Calculated properties

crystal & symmetry & theory & result \\
\hline
Co7Mn & P4/mmm, tetragonal & PBEsol & cell volume V (8 atoms) 85.96 Å³ \\
indium phosphide & - & PBEsol & cell volume V (Z = 4) 203.2 Å³ \\
lithium aluminate & I-42d, tetragonal & LDA & cell volume V (Z = 4) 155.4 Å³ \\
HgCdBeSe3 & P3m1, trigonal & PBEsol & cell volume V 147.2 Å³; number of formula units Z 1; volume per atom 24.54 Å³ \\
NiMg5 & P4/mmm, tetragonal & LDA & cell volume V (6 atoms) 111.6 Å³ \\
CdNiSb3 & I4mm, tetragonal & rVV10 & cell volume V (10 atoms) 255.6 Å³ \\
PtNiCoTa & F-43m, cubic & PBEsol & cell volume V (16 atoms) 208.5 Å³ \\
VCs3Te4 & Cmc2_1, orthorhombic & r2SCAN+rVV10 & cell volume V (Z = 4) 1458 Å³; volume per atom 45.56 Å³ \\
ZnHfB2O6 & P-31c, trigonal & PBE & cell volume V 204.0 Å³; number of formula units Z 2 \\
NiAs-type BaO & P63/mmc & r2SCAN & cell volume V (Z = 2) 84.60 Å³; volume per atom 21.15 Å³ \\
CdIr7 & Immm, orthorhombic & PBEsol & cell volume V 232.6 Å³; number of atoms in the cell 16; volume per atom 14.54 Å³ \\
neodymium tantalate & P2_1/c, monoclinic & r2SCAN & cell volume V 317.8 Å³; number of formula units Z 4 \\
tin carbide & P6_3mc, hexagonal & PBEsol+D3(BJ) & cell volume V (Z = 4) 124.4 Å³ \\
GaFe4CoO8 & P2/m, monoclinic & r2SCAN+U & cell volume V 300.2 Å³; number of formula units Z 2 \\
Mo2Mn2O7 & Fdd2, orthorhombic & PBE+U & cell volume V (Z = 8) 1240 Å³; volume per atom 14.09 Å³ \\
La2LuAg & I4/mmm & MACE-MPA-0 (machine-learned potential) & cell volume V 483.3 Å³; number of formula units Z 4 \\